Simulation summary

PET-OMat-S (machine-learned potential) run on VCr3C4 (space group Pmmm, no. 47) finished: unit cell volume (8 atoms) = 68.57 Å³
DFT (PBEsol) run on Zr4Ta4CuAu3 (space group I4mm) finished: unit cell volume (24 atoms) = 439.3 Å³
DFT-LDA run on RbNaMg2P2 (space group P4mm, no. 99) finished: unit cell volume = 141.4 Å³, number of formula units Z = 1
SevenNet-0 (machine-learned potential) run on VFe3 (space group Pm-3m) finished: unit cell volume = 44.58 Å³, number of atoms in the cell = 4
DFT (PBEsol) run on Ga3ScO6 (space group R-3, no. 148) finished: unit cell volume (hexagonal axes, Z = 6) = 632.2 Å³, volume per atom = 10.54 Å³
PET-MAD-S 1.6 (machine-learned potential) run on Na3Li3As2 (space group P3m1) finished: unit cell volume = 165.2 Å³, number of formula units Z = 1
DFT (PBE) run on rock-salt TlCl (space group Fm-3m) finished: unit cell volume = 281.7 Å³, number of formula units Z = 4, volume per atom = 35.21 Å³
HSE06 hybrid DFT run on Hf4MoGa (space group P4/mcc, no. 124) finished: unit cell volume (Z = 2) = 241.6 Å³
r2SCAN meta-GGA run on LuAsSe (space group Pnma, no. 62) finished: unit cell volume (Z = 4) = 254.8 Å³
r2SCAN meta-GGA run on β-PbO (space group Pbcm, no. 57) finished: unit cell volume (Z = 4) = 164.0 Å³
HSE06 hybrid DFT run on Lu3CN (space group P3m1, no. 156) finished: unit cell volume = 89.35 Å³, number of formula units Z = 1, volume per atom = 17.87 Å³
MACE-MPA-0 (machine-learned potential) run on ScGaO3 (space group C2/m, no. 12) finished: unit cell volume = 242.6 Å³, number of formula units Z = 4